Within r2SCAN, PbCuF₅ (space group C2/c, No. 15) is found to have an electron mass (at 4° from [10−1]) of 1.8 m_e, an electron mass (at 7° from [101]) of 2.6 m_e and an electron mass (along b) of 3.5 m_e.
AuGaI₂Br₂ (space group P1, No. 1) was studied in r²SCAN+rVV10, where its electron mass (at 3° from the normal to the ac plane) equals 0.51 m_e, its electron mass (at 3° from a) equals 0.69 m_e and its electron mass (at 21° from [10−1]) equals 1.1 m_e.